* CaZr(BO3)2 (space group R-3, #148): DFT (r2SCAN) calculated least direct gap 5.05 eV
* NaBe2BO3F2 (space group R3, #146): hybrid DFT (HSE06) calculated least direct gap 8.61 eV